Computed values

Formula	Symmetry	Method	Result
C6Br3F3	C2/c, No. 15	r2SCAN+D3(BJ)	volume of the unit cell (48 atoms) 808.7 Å³
Hf3ZrO8	I-42m	DFT (PBE)	volume of the unit cell 271.3 Å³; number of formula units Z 2; volume per atom 11.30 Å³
V5Cr	Cmmm, No. 65	r2SCAN+rVV10	volume of the unit cell 154.8 Å³; number of formula units Z 2
CoNiAl2	Pmn21, No. 31	BLYP	volume of the unit cell 107.9 Å³; number of formula units Z 2
ZrCu3	P63/mmc, No. 194	DFT (PBEsol)	volume of the unit cell 113.4 Å³; number of formula units Z 2
DyPd2Si	Pnma, No. 62	r2SCAN meta-GGA	volume of the unit cell 278.6 Å³; number of formula units Z 4; volume per atom 17.41 Å³
CdZnSn2As4	I-4, No. 82	PBE0-1/3	volume of the unit cell (16 atoms) 425.5 Å³
ScAlN2	R-3m	DFT (PBE)	volume of the unit cell (hexagonal axes) 120.6 Å³; number of atoms in the cell 12
BaS2 (barium disulfide)	I4/mcm, No. 140	r2SCAN+rVV10	volume of the unit cell (12 atoms) 327.0 Å³
BaSrSi	F-43m, No. 216	PET-MAD-S 1.6+D3(BJ) (machine-learned potential)	volume of the unit cell 466.6 Å³; number of formula units Z 4
Pt7Ni5	Pmm2, No. 25	DFT (PBEsol)	volume of the unit cell (12 atoms) 159.6 Å³
Zn2(CO3)S	P2, No. 3	r2SCAN+rVV10	volume of the unit cell 863.1 Å³; number of atoms in the cell 70; volume per atom 12.33 Å³